Q: What does PET-OMAD-S (machine-learned potential) give for RuPtGeSi in P21?
A: The unit cell volume (Z = 2) is 110.7 Å³.

Task: estimate the r2SCAN result for RuPt in Pmma.
Answer: unit cell volume (Z = 2) 57.63 Å³